[r²SCAN] Ag3Pt (Pm-3m, No. 221): ρ(300 K) = 3 micro-ohm cm
[r²SCAN] Y2Ga3Si (Pmm2): ρ(300 K) = 34 micro-ohm cm